DFT results

Formula; Space group; Case; Method; Remark; Result
HfTi2N3; P63/mmc; (20-21) surface; r2SCAN; -; γ_surf 2.04 J m-2
AlTaS4; P2/m; -; HSE06 with spin–orbit coupling; -; "smallest eigenvalue of the σ/τ tensor at zero doping and 300 K 1.3e-05 ×10¹⁸ per Ω m s; smallest eigenvalue of the σ/τ tensor at zero doping and 600 K 0.011 ×10¹⁸ per Ω m s; smallest eigenvalue of the σ/τ tensor at zero doping and 900 K 0.14 ×10¹⁸ per Ω m s"
ScSb3S6; P21/m; -; r2SCAN+rVV10 shifted to the HSE06 gap; -; "refractive index in the long-wavelength limit 3.15; high-frequency dielectric constant ε_∞ 9.89; n(589 nm) 3.66; optical birefringence (λ → ∞) 0.237; Δn at 589 nm 0.335; photon energy at which the direct absorption coefficient reaches 1 μm⁻¹ 1.89 eV"
Y2OS2; P21/c; CB electrons; HSE06 with spin–orbit coupling; -; "absolute Seebeck coefficient S(T = 600 K) at doping level N = 1e+18 cm⁻³ -763 uV/K; absolute Seebeck coefficient S(T = 600 K) at doping level N = 1e+19 cm⁻³ -564 uV/K; absolute Seebeck coefficient S(T = 600 K) at doping level N = 1e+20 cm⁻³ -367 uV/K; absolute Seebeck coefficient S(T = 600 K) at doping level N = 1e+21 cm⁻³ -172 uV/K"
K4GeSe4; P-43n; antimony substituting for germanium, 6c site (0.25, 0.5, 0), most favorable growth conditions for this defect; r2SCAN+rVV10 with HSE06 band edges; -; "formation energy in the +1 charge state with the Fermi level at the valence band maximum -0.71 eV; formation energy in the 0 charge state with the Fermi level at the valence band maximum 0.87 eV; formation energy in the -1 charge state with the Fermi level at the valence band maximum 3.20 eV"
SmNiIn; P-62m; -; r2SCAN; -; "lightness (L*) 80; CIE 1976 a* coordinate -2; CIE b* 3; metric chroma C*_ab 3"
TiNiSi; P-62m; (10-10) surface, 20.9 Å film; BEEF-vdW; -; DOS near E_F (about ±0.2 eV) 0.731 states/eV per atom
Ti6In2C; Fm-3m; -; MACE-MPA-0 (machine-learned potential); -; "Voigt–Reuss–Hill shear modulus 46.24 GPa; E_Hill 121.6 GPa; c11 133.4 GPa; c12 97.36 GPa; c44 85.09 GPa; Poisson's ratio (Hill) 0.315"
(001)-oriented Ca2AlMoO6 surface; P21/c; outermost layer Ca2O2, subsurface 2 O, from the bulk band edges; r2SCAN+U; -; E_vac − E_CBM 2.02 eV
C11H12Cl2N2OS; P-1; -; HSE06; -; "calculated min. direct gap 4.16 eV; calculated band gap including spin-orbit coupling 4.13 eV"
Sr3Sb2O8; R-3m; -; PBEsol; without LO-TO splitting; maximum zone-center phonon frequency (no LO-TO splitting) 793 cm-1
MgPd6Ag2; P42/mnm; -; r2SCAN; -; worst-axis ρ_0λ 13.0 ×10⁻¹⁶ Ω m²
Hf4FePd; P4/mcc; -; r2SCAN; -; "number of electrons in occupied 5d states per Hf atom 3.0; hafnium 5d band centre (filled states only, Fermi level at zero) -1.72 eV; number of electrons in occupied 3d states per Fe atom 6.9; iron 3d band centre (filled states only, Fermi level at zero) -1.87 eV; number of electrons in occupied 4d states per Pd atom 9.2; palladium 4d band centre (filled states only, Fermi level at zero) -4.04 eV"
PaFe4Ni8; I4/mmm; -; r2SCAN; -; "ρ 9.72 g/cm^3; signed distance to the hull of all other phases (positive above) 37 meV per atom; cohesive energy of the solid 4.97 eV/atom; Fermi-level density of states 0.73 per eV per atom"
copper pyroarsenate; C2/m; -; HSE06; -; largest unsigned sphere-projected magnetic moment among copper sites 0.78 μ_B
RbBi2Cl7; Cmmm; -; r2SCAN+rVV10; -; E_form -1.43 eV/atom
Tl2FeF6; P-1; -; r2SCAN+U; -; density of states at the Fermi energy 0.16 per eV per atom
MnPd2Cu; Fm-3m; -; r2SCAN; -; "λ at the reflectance dip 440 nm; reflectance at the dip 47 %"
Bi3Te2S2; R-3m; (0001) surface; r2SCAN+rVV10; -; γ_surf 0.15 J m-2
non-crystalline cobalt-zirconium-boron (73 at.% Co, 15 at.% Zr and 12 at.% B); -; -; r2SCAN; a learned potential made the glass; "constant-volume specific heat (harmonic approximation, 500 K) 0.412 J/(g K); constant-volume specific heat (harmonic approximation, 600 K) 0.417 J/(g K)"
CsTl2TeSe; P21/m; -; r2SCAN+rVV10; -; "thallium 6s density of states at the Fermi energy per eV per thallium atom 0.10; thallium 6p density of states at the Fermi energy per eV per thallium atom 0.042; tellurium 5s density of states at the Fermi energy per eV per tellurium atom 0.014; tellurium 5p density of states at the Fermi energy per eV per tellurium atom 0.32; selenium 4p density of states at the Fermi energy per eV per selenium atom 0.12"
C13H22O; P21; -; r2SCAN+rVV10; -; atomic volume 7.7 Å3/atom
Co8Pt; I4/mmm; -; r2SCAN; metallic, and in good metals electrons carry most of the heat; "bulk/shear modulus ratio 1.98; speed of sound (longitudinal) 5.61 km s⁻¹; shear sound velocity 3.08 km s⁻¹; v_m 3.44 km s⁻¹; Debye temperature (Θ_D) 454 K; theoretical minimum κ_L 1.3 W/m-K"
Li3BiO4; I-43m; on the lattice of Li3NbO4; GW (G0W0@r2SCAN); -; calculated band gap E_g 3.77 eV